Computed values

TaNb3 [Fm-3m] was studied in DFT-r2SCAN, where its volume of the conventional unit cell equals 292.0 Å³ and its number of formula units Z equals 4. HfTiSi2O8 [I-4m2] was studied in BLYP, where its volume of the conventional unit cell equals 259.0 Å³ and its number of formula units Z equals 2. Within DFT-PBEsol, Hf2ZrSeS5 [Cm] is found to have a volume of the conventional unit cell of 403.6 Å³ and a number of formula units Z of 2. PdCo2Sn2 [Pmma] was studied in MACE-MPA-0 (machine-learned potential), where its volume of the conventional unit cell (10 atoms) equals 159.9 Å³. Within r2SCAN+rVV10, RbMgHgBr5 [C2/c] is found to have a volume of the conventional unit cell of 1031 Å³ and a number of atoms in the cell of 32. Within DFT-r2SCAN, TaVMn2Fe2Ge2 [P-4m2] is found to have a volume of the conventional unit cell of 109.8 Å³, a number of atoms in the cell of 8 and a volume per atom of 13.73 Å³. Rh3Ir2 [P2_1/m] was studied in DFT-r2SCAN, where its volume of the conventional unit cell equals 139.0 Å³, its number of formula units Z equals 2 and its volume per atom equals 13.90 Å³. Within PET-OMat-S (machine-learned potential), Hg8SeSTe6 [Amm2] is found to have a volume of the conventional unit cell (32 atoms) of 1114 Å³. Within DFT-PBEsol, Fe8Co4GaGe3 [P-43m] is found to have a volume of the conventional unit cell of 178.4 Å³ and a number of atoms in the cell of 16. Within MACE-MPA-0 (machine-learned potential), HfSn3Se8 [I-42m] is found to have a volume of the conventional unit cell of 627.9 Å³ and a number of atoms in the cell of 24. Within DFT-PBE, HgZnO2 [Cmmm] is found to have a volume of the conventional unit cell of 254.8 Å³ and a number of formula units Z of 4. Within PBE+U, NaCaVF6 [P-31c] is found to have a volume of the conventional unit cell (Z = 2) of 256.1 Å³. PbSi3C2Ge2 [R3m] was studied in rev-vdW-DF2, where its volume of the conventional unit cell (hexagonal axes, 24 atoms) equals 399.2 Å³. Al3B3P4As2 [P3m1] was studied in DFT-PBEsol, where its volume of the conventional unit cell (Z = 1) equals 198.7 Å³ and its volume per atom equals 16.56 Å³. Within DFT-r2SCAN, Ba5Sb2OS [P4/mmm] is found to have a volume of the conventional unit cell (9 atoms) of 330.3 Å³. ZrTi3O8 [P-4m2] was studied in GFN1-xTB (tight binding), where its volume of the conventional unit cell equals 131.5 Å³ and its number of formula units Z equals 1. YTaN2O [Pmc21] was studied in DFT-r2SCAN, where its volume of the conventional unit cell equals 126.1 Å³ and its number of atoms in the cell equals 10. La4Ge2Br3Cl [Cm] was studied in rev-vdW-DF2, where its volume of the conventional unit cell (20 atoms) equals 656.4 Å³. OsPTe [P21/c] was studied in DFT-r2SCAN, where its volume of the conventional unit cell (12 atoms) equals 225.7 Å³. Within rev-vdW-DF2, TiOBr [Pmmn] is found to have a volume of the conventional unit cell of 107.7 Å³ and a number of formula units Z of 2. Ni3Sn4 [C2/m] was studied in DFT-r2SCAN, where its volume of the conventional unit cell equals 249.1 Å³ and its number of atoms in the cell equals 14. SnSi11 [Pmm2] was studied in GFN1-xTB (tight binding), where its volume of the conventional unit cell (12 atoms) equals 271.6 Å³. Within PBE+U, Gd2Fe17C3 [R-3m] is found to have a volume of the conventional unit cell (hexagonal axes, 66 atoms) of 809.8 Å³ and a volume per atom of 12.27 Å³. Within MACE-MPA-0 (machine-learned potential), FeNiB [Amm2] is found to have a volume of the conventional unit cell (Z = 8) of 215.4 Å³. Within DFT-PBE, AgZnPS4 [I-4] is found to have a volume of the conventional unit cell (Z = 2) of 298.6 Å³. Within DFT-PBEsol, CaBGeP [P4/nmm] is found to have a volume of the conventional unit cell (8 atoms) of 142.4 Å³. Within DFT-r2SCAN, MgGa2SiN4 [Pmn2_1] is found to have a volume of the conventional unit cell of 175.7 Å³, a number of formula units Z of 2 and a volume per atom of 10.98 Å³. Within r2SCAN+D3, 4H-gallium(II) selenide is found to have a volume of the conventional unit cell (16 atoms) of 393.0 Å³ and a volume per atom of 24.56 Å³. Within r2SCAN+rVV10, Li4S [I4_1/amd] is found to have a volume of the conventional unit cell (Z = 4) of 364.0 Å³ and a volume per atom of 18.20 Å³. Pt4GeSi [P4/mmm] was studied in PET-OMat-S (machine-learned potential), where its volume of the conventional unit cell (6 atoms) equals 98.61 Å³ and its volume per atom equals 16.44 Å³. HfGeO4 [I41md] was studied in DFT-PBE, where its volume of the conventional unit cell equals 270.4 Å³ and its number of atoms in the cell equals 24. Within r2SCAN+U, Ru2VO4F2 [Pmn2_1] is found to have a volume of the conventional unit cell of 395.3 Å³ and a number of formula units Z of 4.